Q: What does r2SCAN+rVV10 give for Fr₂RbK₃H₆ in No. 8?
A: The conventional cell volume is 629.9 Å³ and the number of formula units Z is 2.

Q: What does DFT-PBEsol give for tetragonal ordered Mg$_{0.5}$Zn$_{0.5}$Se in I-42d?
A: The conventional cell volume (16 atoms) is 387.9 Å³.

Q: What does DFT-r2SCAN give for orthorhombic magnesium protactinium nitride Mg$_{2}$PaN$_{3}$ in Immm?
A: The conventional cell volume (Z = 2) is 149.9 Å³ and the volume per atom is 12.49 Å³.

Task: estimate the r2SCAN+rVV10 result for orthorhombic Zn$_{3}$OF$_{4}$ in Cmcm.
Answer: conventional cell volume 391.7 Å³ and number of atoms in the cell 32

Q: What does r2SCAN+D3(BJ) give for C6Br4O6Ru2 in C2/m?
A: The conventional cell volume is 694.4 Å³ and the number of atoms in the cell is 36.

Q: What does revPBE give for L11 NiCu in R-3m?
A: The conventional cell volume (hexagonal axes) is 69.61 Å³, the number of formula units Z is 3 and the volume per atom is 11.60 Å³.

Task: estimate the DFT-r2SCAN result for tetragonal LaGa$_{6}$Al intermetallic in P4/mmm.
Answer: conventional cell volume (8 atoms) 159.7 Å³ and volume per atom 19.96 Å³

Q: What does AM05 give for MgLa₂TlN in No. 123?
A: The conventional cell volume (5 atoms) is 118.0 Å³.

Q: What does DFT-PBEsol give for monoclinic zirconium tin oxide ZrSnO$_{4}$ in Pc?
A: The conventional cell volume is 140.2 Å³ and the number of atoms in the cell is 12.

Task: estimate the DFT-HSE06 result for orthorhombic NbMo$_{5}$ intermetallic in Cmmm.
Answer: conventional cell volume (12 atoms) 189.0 Å³

Q: What does DFT-PBEsol give for tetragonal gallium antimonide GaSb in P4/nmm (remark: doubtful: it relaxed to a cell whose proportions differ from the given one's by over 8%)?
A: The conventional cell volume is 95.26 Å³, the number of atoms in the cell is 4 and the volume per atom is 23.82 Å³.

Q: What does PET-OMAD-S (machine-learned potential) give for trigonal Ti$_{2}$Re intermetallic in P-3m1?
A: The conventional cell volume is 45.42 Å³, the number of atoms in the cell is 3 and the volume per atom is 15.14 Å³.

Task: estimate the MS-B86bl result for Hf3ZrN2Te2 in P3m1.
Answer: conventional cell volume 136.1 Å³ and number of formula units Z 1

Task: estimate the DFT (LDA) result for tetragonal lutetium platinum nickel silicide LuPtNiSi$_{2}$ in I4mm.
Answer: conventional cell volume 151.7 Å³ and number of formula units Z 2

Q: What does PET-OMat-S (machine-learned potential) give for BaLaNO in R3m?
A: The conventional cell volume (hexagonal axes) is 243.6 Å³ and the number of formula units Z is 3.

Task: estimate the PET-OMat-S (machine-learned potential) result for Ga2Al4Sb5P in P3m1.
Answer: conventional cell volume 341.9 Å³ and number of formula units Z 1